Computed values

When triclinic C16H8N2 (P-1) (P = 0.5 GPa) is calculated with HSE06+D3, the first-shell N bond distance (max.) is 1.156 Å and the relative volume change is -4.196 %.
When hexagonal SnNb3O6 (P6_3/mcm) is calculated with r²SCAN, the electric field gradient V_zz at Sn is -9.43 ×10²¹ V/m², the asymmetry parameter of the electric field gradient at Sn is 0.00, the electric field gradient V_zz at O is 2.09 ×10²¹ V/m², the asymmetry parameter of the electric field gradient at O is 0.95, the absolute value of the nuclear quadrupole coupling constant of oxygen is 1.29 MHz and the frequency of the uppermost O NQR line is 0.345 MHz.
We ran r²SCAN on monoclinic PdTeSe (P2_1/m) and found that its unscreened plasma frequency is 4.39 eV, its root-mean-square Fermi velocity is 6.51 ×10⁵ m/s, its electrical resistivity times electron MFP is 17.6 ×10⁻¹⁶ Ω m², its ħω_p,min is 3.67 eV, its highest plasma frequency ω_p in any direction is 5.43 eV and its best-axis ρλ is 12.8 ×10⁻¹⁶ Ω m².
When the (011) face of anorpiment (arsenic(III) sulfide) (outermost layer S, subsurface S, As, As and S) is calculated with r2SCAN+rVV10, the directionally averaged tensile surface stress is -0.4 N/m.